TlSbTe2 in R-3m | r2SCAN+rVV10 | cell volume V (hexagonal axes, Z = 3) 399.5 Å³
ZrSnO4 in I41md | DFT-r2SCAN | cell volume V 300.5 Å³ | number of formula units Z 4
SrTiO3 in Imma | DFT-PBEsol | cell volume V 236.6 Å³ | number of formula units Z 4
Mg3Y3LuCo2 in No. 6 | DFT-HSE06 | cell volume V 212.8 Å³ | number of atoms in the cell 9
Ti3W5 in No. 25 | DFT-HSE06 | cell volume V (8 atoms) 129.0 Å³
RuPd3P5 in P63/mmc | r2SCAN+rVV10 | cell volume V (Z = 2) 295.0 Å³ | volume per atom 16.39 Å³
Lu2C2O7 in No. 12 | DFT-PBEsol | cell volume V 227.3 Å³ | number of formula units Z 2
HfWO5 in No. 6 | DFT-PBEsol | cell volume V 95.06 Å³ | number of formula units Z 1
Y2CoNiO6 in No. 99 | DFT-PBEsol | cell volume V 103.7 Å³ | number of atoms in the cell 10
Ag2I3Cl in No. 2 | r2SCAN+rVV10 | cell volume V 369.6 Å³ | number of atoms in the cell 12
Bi4SeTe5 in C2/m | DFT-HSE06 | cell volume V (20 atoms) 717.9 Å³
δ-AuSn in P63/mmc | DFT-r2SCAN | cell volume V 92.00 Å³ | number of formula units Z 2
Ti3Te4 in No. 12 | DFT-PBE | cell volume V (14 atoms) 339.4 Å³
Cu4SO3 in I-42m | DFT-HSE06 | cell volume V (Z = 2) 199.6 Å³
Na4UO5 in No. 87 | DFT-PBE | cell volume V (Z = 2) 274.6 Å³
Mg6CuZn in No. 139 | DFT-PBEsol | cell volume V (16 atoms) 308.6 Å³
MgTi5Sb2O16 in No. 65 | DFT-r2SCAN | cell volume V (Z = 2) 515.5 Å³
vanadyl phosphate in No. 129 | DFT-PBEsol | cell volume V (Z = 2) 165.0 Å³
MgScTi2CN3 in No. 160 | DFT-r2SCAN | cell volume V (hexagonal axes, Z = 3) 247.2 Å³
TaTi5Fe2 in No. 115 | MACE-MPA-0 (machine-learned potential) | cell volume V 121.1 Å³ | number of formula units Z 1
Zn2In2S5 in No. 160 | SevenNet-l3i5+D3(BJ) (machine-learned potential) | cell volume V (hexagonal axes) 595.1 Å³ | number of atoms in the cell 27
Sr4SSe3 in No. 47 | PET-MAD-S 1.6 (machine-learned potential) | cell volume V 240.1 Å³ | number of atoms in the cell 8
Ge2SiC in No. 8 | PET-MAD-S 1.6 (machine-learned potential) | cell volume V 256.1 Å³ | number of atoms in the cell 16
RaBiAtO6 in No. 149 | DFT-r2SCAN | cell volume V 168.2 Å³ | number of formula units Z 1